First-principles data

r²SCAN run on Zr4Ta2N3 (P4mm) finished: conventional cell volume (9 atoms) = 132.4 Å³
r2SCAN+rVV10 run on AgCd2InS4 (Cmmm) finished: conventional cell volume = 317.0 Å³, number of atoms in the cell = 16, volume per atom = 19.81 Å³
HSE03 run on B2CoIr2Sc (Cccm) finished: conventional cell volume (24 atoms) = 286.2 Å³
vdW-DF-cx run on ordered InAs0.5Sb0.5 (P-4m2) finished: conventional cell volume = 129.1 Å³, number of atoms in the cell = 4, volume per atom = 32.27 Å³
r²SCAN run on CsF12In3Tl2 (R-3m) finished: conventional cell volume (hexagonal axes) = 1060 Å³, number of atoms in the cell = 54
PBE+U run on Cr4O8Sr (R-3m) finished: conventional cell volume (hexagonal axes, 39 atoms) = 542.5 Å³, volume per atom = 13.91 Å³
HSE run on Ca2GeO4 (Fd-3m) finished: conventional cell volume = 723.5 Å³, number of atoms in the cell = 56
SevenNet-0 (machine-learned potential) run on Au6GeRb2Sn (R3m) finished: conventional cell volume (hexagonal axes) = 829.2 Å³, number of formula units Z = 3
r²SCAN run on InV2 (I4/mmm) finished: conventional cell volume = 95.52 Å³, number of atoms in the cell = 6, volume per atom = 15.92 Å³
r²SCAN run on Ba2BrCl3H2 (Pm) finished: conventional cell volume (8 atoms) = 208.2 Å³, volume per atom = 26.03 Å³
vdW-DF3-opt2 run on Pd finished: conventional cell volume = 59.72 Å³, number of atoms in the cell = 4
PET-OMat-S (machine-learned potential) run on In3Sn (Pm-3m) finished: conventional cell volume = 110.6 Å³, number of atoms in the cell = 4
GGA-PBEsol run on GeSn4Te5 (I4) finished: conventional cell volume = 603.2 Å³, number of formula units Z = 2
r2SCAN+rVV10 run on MgC2 (P42/mnm) finished: conventional cell volume (6 atoms) = 75.51 Å³, volume per atom = 12.59 Å³
DFT-LDA run on CaCoP2Rh (I-4m2) finished: conventional cell volume (Z = 2) = 141.4 Å³, volume per atom = 14.14 Å³
optB86b-vdW run on hP12-WB2 (P63/mmc) finished: conventional cell volume = 110.3 Å³, number of atoms in the cell = 12
r²SCAN run on Cr3Pd2 (I4/mmm) finished: conventional cell volume (Z = 2) = 128.6 Å³
DFT-LDA run on BiBr6CsSr (P312) (remark: doubtful: it relaxed to a cell whose proportions differ from the given one's by over 8%) finished: conventional cell volume = 352.1 Å³, number of formula units Z = 1
r²SCAN run on AgPt5Se8 (F-43m) finished: conventional cell volume (Z = 4) = 1205 Å³, volume per atom = 21.51 Å³
GGA-PBE run on ordered Zr0.6Ti0.4N (I4/mmm) finished: conventional cell volume (20 atoms) = 226.8 Å³, volume per atom = 11.34 Å³
r²SCAN run on BeRh2Si2 (P-3m1) finished: conventional cell volume (Z = 1) = 65.50 Å³
r²SCAN run on Gd2Te3 (Pnma) finished: conventional cell volume (20 atoms) = 627.2 Å³
r²SCAN run on NiPSiZr (P4/nmm) finished: conventional cell volume = 117.7 Å³, number of formula units Z = 2
HSE run on Ta3NbPd4 (I4/mmm) finished: conventional cell volume = 255.6 Å³, number of formula units Z = 2
rev-vdW-DF2 run on AlAsSeSi (P3m1) finished: conventional cell volume = 96.74 Å³, number of formula units Z = 1
r2SCAN+rVV10 run on Br2FeY2 (P2_1/m) finished: conventional cell volume = 268.4 Å³, number of atoms in the cell = 10
DFT-LDA run on C15 TaV2 (Fd-3m) finished: conventional cell volume (24 atoms) = 342.1 Å³, volume per atom = 14.25 Å³
GGA-PBEsol run on eta-OZn3Zr3 finished: conventional cell volume = 1720 Å³, number of formula units Z = 16
MACE-MPA-0 (machine-learned potential) run on Ti2W3 (R-3m) finished: conventional cell volume (hexagonal axes) = 242.4 Å³, number of formula units Z = 3
r2SCAN+D3(BJ) run on NOCl (Pnma) finished: conventional cell volume (12 atoms) = 216.3 Å³, volume per atom = 18.03 Å³
HSEsol run on Ba2EuSbO6 (Fm-3m) finished: conventional cell volume (Z = 4) = 597.6 Å³, volume per atom = 14.94 Å³
r²SCAN run on AgInZr (F-43m) finished: conventional cell volume = 271.0 Å³, number of atoms in the cell = 12